HISS predicts that Ba2Mg6In [P-3m1] has a volume of the unit cell (Z = 1) of 276.4 Å³.
PET-MAD-S 1.6 (machine-learned potential) predicts that MgCu2GeTe4 [I-4] has a volume of the unit cell of 455.3 Å³ and a number of atoms in the cell of 16.
GGA-PBEsol predicts that CaRh2Ge2 [P4/nmm] has a volume of the unit cell (Z = 2) of 175.4 Å³.
GGA-PBEsol gives MnMo2CoGe2 [P3m1] a volume of the unit cell of 81.35 Å³, a number of formula units Z of 1 and a volume per atom of 13.56 Å³.
GGA-PBEsol gives LaZnPO [R-3m] a volume of the unit cell (hexagonal axes) of 430.4 Å³ and a number of atoms in the cell of 24.
r²SCAN predicts that CaAgCuCl4 [Pnma] has a volume of the unit cell (28 atoms) of 685.7 Å³ and a volume per atom of 24.49 Å³.
HSE gives MgBe2Zn3Te6 [P3m1] a volume of the unit cell (12 atoms) of 329.2 Å³.
WC gives KNa3Cl4 [Pm-3m] a volume of the unit cell of 199.4 Å³ and a number of formula units Z of 1.
r²SCAN gives GeRu3Te2 [P63/mmc] a volume of the unit cell of 253.6 Å³ and a number of formula units Z of 2.
HSE gives Li2SiOS2 [Cmc21] a volume of the unit cell (Z = 4) of 413.0 Å³.
r²SCAN predicts that Ba4Ir3O10 [Cmce] has a volume of the unit cell (68 atoms) of 1016 Å³ and a volume per atom of 14.94 Å³.
r²SCAN predicts that Si2Se [P2/c] has a volume of the unit cell (Z = 2) of 137.5 Å³ and a volume per atom of 22.91 Å³.
HSE predicts that Ca4BiTe2Br [Cccm] has a volume of the unit cell (32 atoms) of 1038 Å³.
r²SCAN gives GaAl2N3 [Cmc21] a volume of the unit cell of 257.4 Å³ and a number of atoms in the cell of 24.
GGA-PBE gives Pb8S2Se3Te3 [Pm] a volume of the unit cell of 615.8 Å³ and a number of atoms in the cell of 16.
EAM (force field) gives Pd5Co3Ni2 [Cmmm] a volume of the unit cell of 263.2 Å³, a number of formula units Z of 2 and a volume per atom of 13.16 Å³.
DFT-LDA predicts that Tl3SeO4F [I4/mcm] has a volume of the unit cell (Z = 4) of 628.5 Å³.
HSE gives Zr2Mo2C3 [R-3m] a volume of the unit cell (hexagonal axes, 21 atoms) of 262.3 Å³.
r²SCAN gives Ga3Sn4 [C2/m] a volume of the unit cell of 337.7 Å³ and a number of formula units Z of 2.
r²SCAN gives La3NiSi3 [Imm2] a volume of the unit cell of 329.7 Å³ and a number of formula units Z of 2.
DFT-LDA gives NaBrF6 [R-3m] a volume of the unit cell (hexagonal axes, Z = 3) of 295.8 Å³.
r²SCAN+D3 gives La3BiO4Cl4 [P4mm] a volume of the unit cell (12 atoms) of 230.2 Å³ and a volume per atom of 19.18 Å³.
r²SCAN+rVV10 gives Ag4Bi2O5 [Pnna] a volume of the unit cell of 702.2 Å³, a number of atoms in the cell of 44 and a volume per atom of 15.96 Å³.
r²SCAN gives Li2AgAl3Te6 [P31m] a volume of the unit cell of 321.8 Å³, a number of formula units Z of 1 and a volume per atom of 26.82 Å³.
r²SCAN+rVV10 predicts that Ca2MnO3 [Immm] has a volume of the unit cell (12 atoms) of 151.0 Å³ and a volume per atom of 12.59 Å³.
GGA-PBEsol gives HfWAg [P4/nmm] a volume of the unit cell (6 atoms) of 104.9 Å³.
r²SCAN gives MnNi3Ga [C2/m] a volume of the unit cell of 464.8 Å³ and a number of formula units Z of 8.
r²SCAN+rVV10 gives Na3Al2Sn2Bi [Cmc21] a volume of the unit cell (32 atoms) of 860.5 Å³.
r²SCAN+rVV10 predicts that Cs6SbAs [R-3m] has a volume of the unit cell (hexagonal axes, 24 atoms) of 1061 Å³.
GGA-PBEsol gives SnMgSe2 [R-3m] a volume of the unit cell (hexagonal axes) of 283.4 Å³, a number of atoms in the cell of 12 and a volume per atom of 23.62 Å³.
GGA-PBEsol predicts that Ta2Mo2CN [Imm2] has a volume of the unit cell of 150.6 Å³, a number of atoms in the cell of 12 and a volume per atom of 12.55 Å³.
PBE+D3 predicts that trigonal Te [P3121] has a volume of the unit cell (3 atoms) of 101.2 Å³.